r²SCAN run on alpha-Mg₄B₂S₆O₂₅, at 600 kelvin finished: lattice thermal conductivity in 100 nm grains = 1.9 W/(m K), isochoric heat capacity = 3.05 MJ/(m³ K)
r²SCAN run on SrIr (P6₃/mmc) finished: unscreened plasma energy of free electrons = 5.36 eV, least unscreened plasma energy over polarisations = 1.60 eV, lowest plasmon = 9.36 eV, interband onset = 1.02 eV, sunlight absorbed by an opaque piece = 55 %, daylight through a 10 nm film = 36 %
r²SCAN run on LaRuAl₁₁ (C2/m) finished: elastic constant (C44) = 47.5 GPa, elastic constant (C55) = 53.9 GPa, elastic constant (C66) = 64.6 GPa, elastic constant (C15) = -2.0 GPa, elastic constant (C25) = -11.8 GPa, elastic constant (C35) = 5.3 GPa
r2SCAN+rVV10 run on formic acid (CH₂O₂) finished: electron mass (along c) = 2.3 m_e, electron mass (along b) = 3.3 m_e, electron mass (along a) = 4.6 m_e
r2SCAN+rVV10 run on KTlTe₅ (Cm) finished: states at Fermi level with spin-orbit coupling = 0.017 per eV per atom
linear response in PBEsol run on Sc4Pd3Cu (P4/mmm) finished: electron-phonon coupling λ = 0.35
r2SCAN+rVV10 run on K₃Nd₃PaS₈ (R3̄m) finished: net moment without 4f moments = 1 μB per formula unit, magnetisation without 4f moments = 0.027 T
r²SCAN run on UPSe (P4/nmm) finished: absorption of a small sphere in water (400 to 700 nm) = 15 μm²/μm³, absorption of a small sphere in water (700 to 1350 nm) = 6.6 μm²/μm³
r²SCAN run on NbRh₄Pt₄ (I4/mmm) finished: reflectance (450 nm) = 69 %, reflectance (550 nm) = 68 %, reflectance (633 nm) = 67 %, reflectance (650 nm) = 67 %
r²SCAN run on CaCu₂O₄ (Pmna) finished: energy above hull = 47 meV/atom, cohesive energy = 4.49 eV/atom, density = 4.51 g/cm³
r2SCAN+rVV10 run on C₂₀H₁₂CuN₂O₄ (C2/c) finished: other spins edge below the valence band top = 0.45 eV, other spins edge above the conduction band bottom = 0.13 eV
r2SCAN and r2SCAN+rVV10 run on ordered CdTe₀.₅S₀.₅ (R3m) finished: highest polar longitudinal frequency = 288 cm-1